DFT results

We ran r²SCAN on X1 phase YSO and found that its magnetic moment per formula unit is 0.00 μB. We ran r2SCAN+U+rVV10 on Mn2Cl3F (C2/m, no. 12) and found that its magnetic moment per formula unit is 0.00 μB. We ran r2SCAN+U on Cs2NaCeF6 (P-3m1, no. 164) (remark: the magnetic order is undecided) and found that its magnetic moment per formula unit is 1.0 μB. We ran HSE06+D3 on zinc tin antimonide (I-42d, no. 122) and found that its magnetic moment per formula unit is 0.00 μB.